Calculated properties

* BCo6Sc2 (Fm-3m, cubic), neutral Co on the Sc site, 36-site supercell, all Δμ = 0 relative to the elemental phases: DFT-PBEsol (remark: doubtful: the cells may be in different spin or electronic states, so their differences needn't come from the stated change) defect formation energy 1.61 eV
* LaS6Sc3 (P21/m, monoclinic), calculated at 600 K: DFT-r2SCAN cubic forces at classical thermal displacements percent of harmonic 23, four phonon percent of heat carrying phonons scattering 9, tunnelling percent of conductivity 24